[r2SCAN+rVV10] Zr2O [P312]: magnetic moment = 0.00 μB per formula unit
[r2SCAN+rVV10] Se2S7 [P31]: magnetic moment = 0.00 μB per formula unit
[r2SCAN] HfZn2GeO6 [P-1]: magnetic moment = 0.00 μB per formula unit
[r2SCAN] Rh2CrO6 [P4_2/mnm]: magnetic moment = 0.10 μB per formula unit
[r2SCAN+rVV10] AuCdRbS2 [Pcca]: magnetic moment = 0.00 μB per formula unit
[r2SCAN+rVV10] Ta2NdO6F [Imma] (remark: 4f moments left out): magnetic moment = 0.00 μB per formula unit
[PBEsol] Ir3MnV2 [P4/mmm] (remark: another spin order may be lower): magnetic moment = 2.68 μB per formula unit
[PBE] Li2BaGe [Pmmn]: magnetic moment = 0.00 μB per formula unit
[r2SCAN+rVV10] InGaAlVAs4 [Pm] (remark: another spin order may be lower): magnetic moment = 2.0 μB per formula unit
[optB86b-vdW] NaAg2Te2 [P-3m1]: magnetic moment = 0.00 μB per formula unit
[r2SCAN] HfNbB4 [R-3m]: magnetic moment = 0.00 μB per formula unit
[SCAN] Sr3BaSi2 [Pmn2_1]: magnetic moment = 0.00 μB per formula unit
[PBE] HfZnN2 [P3m1]: magnetic moment = 0.00 μB per formula unit
[r2SCANh] NaBiTi2O6 (sodium bismuth titanate) [R3]: magnetic moment = 0.00 μB per formula unit
[r2SCAN+rVV10] InSbO3 [R3m]: magnetic moment = 0.00 μB per formula unit
[r2SCANh] BiTaO4 (bismuth tantalate) [C2/c]: magnetic moment = 0.00 μB per formula unit
[r2SCAN] NaMn(CN)3 [R-3]: magnetic moment = 2.0 μB per formula unit
[HSE06] NiCO3 [R-3c] (remark: in its own antiferromagnetic order): magnetic moment = 0.00 μB per formula unit
[r2SCAN] Cu3Mn2Si [P6_3/mmc]: magnetic moment = 0.00 μB per formula unit
[r2SCAN] TaAu3Sr2O6 [P6_322]: magnetic moment = 0.00 μB per formula unit
[r2SCAN] SrLu2O4 [Fd-3m]: magnetic moment = 0.00 μB per formula unit
[r2SCAN+rVV10] Sn3Te2Se [Cm]: magnetic moment = 0.00 μB per formula unit
[HSE06] Fe2O3 (ferric oxide) [Cmc2_1]: magnetic moment = 0.00 μB per formula unit
[r2SCAN] Co4Fe3Ge [P4/mmm]: magnetic moment = 15.78 μB per formula unit
[r2SCAN] Ni2CuSe6 [Pnnm]: magnetic moment = 0.00 μB per formula unit
[PBE] Fe2CoNi [Fm-3m]: magnetic moment = 8.0 μB per formula unit
[r2SCAN] Fe3Mn5 [Cmmm]: magnetic moment = 8.84 μB per formula unit
[HISS] GaMnSr [P4/nmm] (remark: another spin order may be lower): magnetic moment = 4.00 μB per formula unit
[PBE] NdZnPO [R-3m] (remark: 4f moments left out): magnetic moment = 0.00 μB per formula unit
[r2SCAN] RhCoGe2 [P2_1/m]: magnetic moment = 0.00 μB per formula unit
[r2SCAN+rVV10] PdCs2Cl5 [I4/mmm]: magnetic moment = 0.00 μB per formula unit
[r2SCANh] Nb3BiAgNa11O16 [Cm]: magnetic moment = 0.00 μB per formula unit